Simulation summary

2H-WS2, W-site Mo
functional: HSE06
remark: shallow levels aren't counted
only stable charge state: 0 e

wurtzite ZnO in P6_3mc, hexagonal, defect pair of O-site S and O-site F
functional: HSE06
remark: shallow levels aren't counted
only stable charge state: 1 e

zincblende GaP in F-43m, cubic, defect pair of Ga-site Zn and P-site N
functional: HSE06
remark: shallow levels aren't counted
only stable charge state: -1 e

diamond cubic Si in Fd-3m, cubic, defect pair of N at an interstitial site and N at an interstitial site
functional: HSE06
remark: shallow levels aren't counted
only stable charge state: 0 e

zinc-blende ZnSe in F-43m, Al on Zn's site next to N on Se's site
functional: HSE06
remark: shallow levels aren't counted
only stable charge state: 0 e